{"formula": "hexagonal cadmium sulfide", "case": "+2% uniaxial deformation along [0001]", "xc": "Stillinger-Weber (force field)", "strain energy per atom [meV per atom]": 3.392, "uniaxial stress σ (positive in tension) [GPa]": 2.190}
{"formula": "rhombohedral Bi2Se3", "sg": "R-3m", "case": "-0.5% uniaxial strain along [11-20]", "xc": "PET-OMat-S+D3(BJ) (machine-learned potential)", "strain energy per atom [meV per atom]": 0.088, "uniaxial stress σ (positive in tension) [GPa]": -0.225}
{"formula": "scheelite-type lutetium orthovanadate", "case": "strained +1.5% in shear between [100] and [001]", "xc": "PET-OMat-S (machine-learned potential)", "strain energy per atom [meV per atom]": 0.414, "τ [GPa]": 0.786}
{"formula": "CuNaC2", "sg": "P4/mmm, tetragonal", "case": "under biaxial strain of +2% in the (110) plane, other dimensions fixed", "xc": "DFT-r2SCAN", "strain energy per atom [meV per atom]": 9.980, "average in-plane normal stress (+ tensile, − compressive) [GPa]": 4.427}